| Crystal | Symmetry | Functional | Result |
|---|---|---|---|
| ZnS | P6$_{3}$mc | MACE-MPA-0 (machine-learned potential) | volume of the unit cell (32 atoms) 646.9 Å³; volume per atom 20.21 Å³ |
| MoCrC2S2 | P2/m | PET-OMat-S (machine-learned potential) | unit cell volume (6 atoms) 80.57 Å³; volume per atom 13.43 Å³ |
| CoAl$_{24}$B$_{7}$N$_{32}$ | P1 | r2SCAN | unit cell volume 623.4 Å³; number of formula units Z 1 |
| TaNb3CN3 | Pmm2 | PBE | unit cell volume (Z = 1) 88.35 Å³ |
| La$_{3}$SnO | Pm$\bar{3}$m | SevenNet-0 (machine-learned potential) | unit cell volume (Z = 1) 130.3 Å³ |
| B1 SrSe | - | PET-MAD-S 1.6 (machine-learned potential) | conventional cell volume (Z = 4) 246.5 Å³; volume per atom 30.81 Å³ |
| ZrVC$_{2}$ | P4/mmm | r2SCAN | unit cell volume (4 atoms) 44.38 Å³; volume per atom 11.10 Å³ |
| Hf3Os2AuHg | Cmmm | r2SCAN | unit cell volume 513.0 Å³; number of atoms in the cell 28 |
| Hf$_{2}$Ni$_{2}$InSb | Pm | r2SCAN | unit cell volume (Z = 4) 448.8 Å³ |
| Ce$_{2}$O$_{2}$Se | P$\bar{3}$m1 | HSE06 | unit cell volume (Z = 1) 99.72 Å³ |
| Mg6Zn2CN | P4/mmm | PBE | volume of the unit cell 164.8 Å³; number of atoms in the cell 10 |
| CdZn$_{2}$Te$_{3}$ | Cc | r2SCAN | unit cell volume (24 atoms) 735.1 Å³ |
| KEuPdO$_{3}$ | C2/m | SevenNet-0 (machine-learned potential) | unit cell volume 383.8 Å³; number of atoms in the cell 24; volume per atom 15.99 Å³ |
| IrPt$_{2}$ | I4/mmm | r2SCAN | unit cell volume 89.64 Å³; number of formula units Z 2; volume per atom 14.94 Å³ |
| Na$_{2}$VO$_{2}$F | C2/m | r2SCAN+U | unit cell volume (Z = 2) 130.0 Å³ |
| Ba$_{2}$Sr$_{3}$Ca$_{4}$ | C2/m | r2SCAN | cell volume V 940.1 Å³; number of atoms in the cell 18 |
| RbKMgSnTe$_{4}$ | P4$_{2}$22 | r2SCAN | cell volume 557.2 Å³; number of formula units Z 2; volume per atom 34.83 Å³ |
| ordered Na$_{0.5}$Li$_{0.5}$ScS$_{2}$ | P3m1 | PET-OMat-S (machine-learned potential) | unit cell volume (16 atoms) 311.3 Å³ |
| Ti$_{2}$TaVN$_{6}$ | R3 | r2SCAN | unit cell volume (hexagonal axes, Z = 3) 316.5 Å³; volume per atom 10.55 Å³ |
| Pb$_{3}$MgS$_{4}$ | R$\bar{3}$m | PET-MAD-S 1.6 (machine-learned potential) | unit cell volume (hexagonal axes) 585.9 Å³; number of formula units Z 3 |
| monoclinic InGaO$_{3}$ | C2/m | PBEsol | conventional cell volume (20 atoms) 247.2 Å³; volume per atom 12.36 Å³ |
| AgCuTa$_{2}$O$_{6}$ | R32 | PBE | cell volume (hexagonal axes, Z = 3) 356.6 Å³ |
| BaCaTi$_{2}$O$_{6}$ | P4/mmm | rigid-ion Morse (force field) | conventional cell volume 121.1 Å³; number of formula units Z 1; volume per atom 12.11 Å³ |
| Si$_{3}$GeAs$_{4}$O$_{2}$ | P1 | MACE-MPA-0 (machine-learned potential) | cell volume 215.3 Å³; number of formula units Z 1 |
| PbSiTe$_{3}$ | P$\bar{3}$1m | r2SCAN+rVV10+SOC | volume of the conventional unit cell 323.2 Å³; number of atoms in the cell 10 |
| HfTiMo2S8 | C2/m | PBE | unit cell volume 467.8 Å³; number of formula units Z 2 |
| CsHoHgTe3 | Cmcm | r2SCAN+rVV10 | unit cell volume (Z = 4) 871.2 Å³; volume per atom 36.30 Å³ |
| ErAuO3 | P21/m | r2SCAN | cell volume V 124.1 Å³; number of formula units Z 2 |
| C$_{6}$H$_{6}$CdN$_{8}$O$_{4}$ | C2/c | r2SCAN+rVV10 | cell volume V (Z = 4) 1056 Å³ |
| Zr$_{4}$Ni$_{2}$O | Fd$\bar{3}$m | r2SCAN | volume of the conventional unit cell (112 atoms) 1813 Å³ |
| HfTiS$_{2}$Se$_{2}$ | C2/m | r2SCAN+D3(BJ) | conventional cell volume 266.0 Å³; number of formula units Z 2; volume per atom 22.16 Å³ |
| MgB$_{2}$O$_{4}$ | P2$_{1}$/c | r2SCAN | cell volume 129.8 Å³; number of atoms in the cell 14 |